Compound	Symmetry	Functional	Result
CsRbSrSe2O8	R3m	PBEsol	cell volume (hexagonal axes, 39 atoms) 659.3 Å³
Cu6Zn	C2/m	PET-OMat-S (machine-learned potential)	cell volume 169.6 Å³; number of formula units Z 2
ReNi2Os	Pmmn	r2SCAN	cell volume (Z = 2) 99.04 Å³
Zn2SeO	P3m1	PBE	cell volume (8 atoms) 141.0 Å³